With r2SCAN+U+rVV10, we obtain for FeC4O4·2H2O (R-3) a principal EFG component V_zz at the Fe site of 17.0 ×10²¹ V/m² and an EFG asymmetry parameter η at the Fe site of 0.15.

Calculations on Ti3CoIr2 (P4/mmm) with r2SCAN yield a principal EFG component V_zz at the Co site of 3.37 ×10²¹ V/m², an EFG asymmetry parameter η at the Co site of 0.00, a Co quadrupolar coupling constant C_Q (absolute value) of 34.2 MHz and a highest Co NQR frequency of 7.33 MHz.

Calculations on Ti10CSb6 (P-31m) with r2SCAN yield a principal EFG component V_zz at the C site of -0.21 ×10²¹ V/m², an EFG asymmetry parameter η at the C site of 0.00, a principal EFG component V_zz at the Sb site of -15.8 ×10²¹ V/m², an EFG asymmetry parameter η at the Sb site of 0.81, a Sb quadrupolar coupling constant C_Q (absolute value) of 208 MHz and a highest Sb NQR frequency of 56.8 MHz.

Calculations on the Mg-Rh-Au-In compound Mg5RhAu2In2 (P4/mbm) with r2SCAN yield a principal EFG component V_zz at the Rh site of -10.3 ×10²¹ V/m², an EFG asymmetry parameter η at the Rh site of 0.00, a principal EFG component V_zz at the In site of 7.21 ×10²¹ V/m², an EFG asymmetry parameter η at the In site of 0.24, an In quadrupolar coupling constant C_Q (absolute value) of 135 MHz and a highest In NQR frequency of 22.3 MHz.

Calculations on the manganese vanadium fluoride MnVF5 (Immm) with r2SCAN+U yield a principal EFG component V_zz at the Mn site of -7.78 ×10²¹ V/m², an EFG asymmetry parameter η at the Mn site of 0.89, a Mn quadrupolar coupling constant C_Q (absolute value) of 62.1 MHz, a highest Mn NQR frequency of 16.7 MHz, a principal EFG component V_zz at the V site of -10.2 ×10²¹ V/m² and an EFG asymmetry parameter η at the V site of 0.03.

Calculations on V5Mo (P-3m1) with r2SCAN yield a principal EFG component V_zz at the Mo site of -4.20 ×10²¹ V/m², an EFG asymmetry parameter η at the Mo site of 0.00, a Mo quadrupolar coupling constant C_Q (absolute value) of 2.23 MHz and a highest Mo NQR frequency of 0.669 MHz.

With r2SCAN+rVV10, we obtain for the barium vanadium selenide Ba3V2Se8 (R-3m) a principal EFG component V_zz at the V site of -1.93 ×10²¹ V/m², an EFG asymmetry parameter η at the V site of 0.00, a V quadrupolar coupling constant C_Q (absolute value) of 2.42 MHz and a highest V NQR frequency of 0.519 MHz.

Calculations on the manganese germanide Mn5Ge (Cmmm) with r2SCAN yield a principal EFG component V_zz at the Ge site of 2.23 ×10²¹ V/m², an EFG asymmetry parameter η at the Ge site of 0.38, a Ge quadrupolar coupling constant C_Q (absolute value) of 10.6 MHz and a highest Ge NQR frequency of 1.74 MHz.

Calculations on Y4SnAsSe2 (P2/m) with r2SCAN+rVV10 yield a principal EFG component V_zz at the As site of 2.19 ×10²¹ V/m², an EFG asymmetry parameter η at the As site of 0.45, an As quadrupolar coupling constant C_Q (absolute value) of 16.5 MHz and a highest As NQR frequency of 8.51 MHz.

With r2SCAN+U, we obtain for the cesium plutonium fluoride CsPuF5 (C2/c) a principal EFG component V_zz at the Cs site of -4.46 ×10²¹ V/m², an EFG asymmetry parameter η at the Cs site of 0.03, a Cs quadrupolar coupling constant C_Q (absolute value) of 0.370 MHz and a highest Cs NQR frequency of 0.079 MHz.

With r2SCAN, we obtain for the Ta-Co-Zn compound Ta4CoZn (P4/mcc) a principal EFG component V_zz at the Ta site of 12.1 ×10²¹ V/m², an EFG asymmetry parameter η at the Ta site of 0.13, a Ta quadrupolar coupling constant C_Q (absolute value) of 926 MHz, a highest Ta NQR frequency of 198 MHz, a principal EFG component V_zz at the Co site of 1.31 ×10²¹ V/m² and an EFG asymmetry parameter η at the Co site of 0.00.

With r2SCAN, we obtain for Rb2UO2Cl4·2H2O (P-1) a principal EFG component V_zz at the Rb site of 3.01 ×10²¹ V/m², an EFG asymmetry parameter η at the Rb site of 0.43, a Rb quadrupolar coupling constant C_Q (absolute value) of 9.73 MHz, a highest Rb NQR frequency of 5.01 MHz, a principal EFG component V_zz at the U site of 72.9 ×10²¹ V/m² and an EFG asymmetry parameter η at the U site of 0.05.

Calculations on NaSeBr4 (P-1) with r2SCAN+rVV10 yield a principal EFG component V_zz at the Na site of -0.38 ×10²¹ V/m², an EFG asymmetry parameter η at the Na site of 0.30, a Na quadrupolar coupling constant C_Q (absolute value) of 0.959 MHz, a highest Na NQR frequency of 0.487 MHz, a principal EFG component V_zz at the Se site of -46.3 ×10²¹ V/m² and an EFG asymmetry parameter η at the Se site of 0.05.

Calculations on Tl2VCl5F (I4mm) with r2SCAN+U+rVV10 yield a principal EFG component V_zz at the F site of 4.51 ×10²¹ V/m² and an EFG asymmetry parameter η at the F site of 0.00.

Calculations on CeZnAsO (P4/nmm) with r2SCAN yield a principal EFG component V_zz at the Zn site of -0.81 ×10²¹ V/m², an EFG asymmetry parameter η at the Zn site of 0.19, a Zn quadrupolar coupling constant C_Q (absolute value) of 2.40 MHz, a highest Zn NQR frequency of 0.715 MHz, a principal EFG component V_zz at the As site of 0.24 ×10²¹ V/m² and an EFG asymmetry parameter η at the As site of 0.68.

Calculations on LaGaSi2 (P-3m1) with r2SCAN yield a principal EFG component V_zz at the La site of 0.10 ×10²¹ V/m², an EFG asymmetry parameter η at the La site of 0.00, a La quadrupolar coupling constant C_Q (absolute value) of 0.484 MHz, a highest La NQR frequency of 0.104 MHz, a principal EFG component V_zz at the Ga site of 1.14 ×10²¹ V/m² and an EFG asymmetry parameter η at the Ga site of 0.00.

Calculations on the Y-Sc compound Y7Sc (Fm-3m) with r2SCAN yield a principal EFG component V_zz at the Sc site of 0.30 ×10²¹ V/m², an EFG asymmetry parameter η at the Sc site of 0.00, a Sc quadrupolar coupling constant C_Q (absolute value) of 1.62 MHz and a highest Sc NQR frequency of 0.348 MHz.

Calculations on C10H8HgI2N2S2 (C2/c) with r2SCAN+rVV10 yield a principal EFG component V_zz at the N site of -6.75 ×10²¹ V/m², a N quadrupolar coupling constant C_Q (absolute value) of 3.33 MHz, a highest N NQR frequency of 2.64 MHz, a principal EFG component V_zz at the S site of -24.9 ×10²¹ V/m² and an EFG asymmetry parameter η at the S site of 0.79.

With r2SCAN, we obtain for the lithium europium iron nitride LiEu2Fe2N3 (C2/c) a principal EFG component V_zz at the Li site of -0.39 ×10²¹ V/m², an EFG asymmetry parameter η at the Li site of 0.12, a Li quadrupolar coupling constant C_Q (absolute value) of 0.373 MHz, a highest Li NQR frequency of 0.187 MHz, a principal EFG component V_zz at the Eu site of -12.7 ×10²¹ V/m² and an EFG asymmetry parameter η at the Eu site of 0.67.

Calculations on the lanthanum tin oxide La5Sn2O12 (C2/m) with r2SCAN yield a principal EFG component V_zz at the Sn site of 6.11 ×10²¹ V/m² and an EFG asymmetry parameter η at the Sn site of 0.69.

With r2SCAN, we obtain for Y2Co2In (Immm) a principal EFG component V_zz at the In site of 7.51 ×10²¹ V/m², an EFG asymmetry parameter η at the In site of 0.23, an In quadrupolar coupling constant C_Q (absolute value) of 140 MHz and a highest In NQR frequency of 23.3 MHz.

With r2SCAN+U, we obtain for Mn3Sn2V(PO4)6 (R3) a principal EFG component V_zz at the V site of -9.78 ×10²¹ V/m², an EFG asymmetry parameter η at the V site of 0.00, a V quadrupolar coupling constant C_Q (absolute value) of 12.3 MHz and a highest V NQR frequency of 2.63 MHz.

With r2SCAN+rVV10, we obtain for CsLuCuSe3 (P21/m) a principal EFG component V_zz at the Cs site of -7.53 ×10²¹ V/m², an EFG asymmetry parameter η at the Cs site of 0.74, a Cs quadrupolar coupling constant C_Q (absolute value) of 0.624 MHz, a highest Cs NQR frequency of 0.126 MHz, a principal EFG component V_zz at the Lu site of 4.42 ×10²¹ V/m² and an EFG asymmetry parameter η at the Lu site of 0.08.

Calculations on the cesium lutetium nickel selenide CsLuNiSe3 (P21/m) with r2SCAN+rVV10 yield a principal EFG component V_zz at the Cs site of -7.87 ×10²¹ V/m², an EFG asymmetry parameter η at the Cs site of 0.54, a Cs quadrupolar coupling constant C_Q (absolute value) of 0.652 MHz, a highest Cs NQR frequency of 0.136 MHz, a principal EFG component V_zz at the Lu site of 5.79 ×10²¹ V/m² and an EFG asymmetry parameter η at the Lu site of 0.23.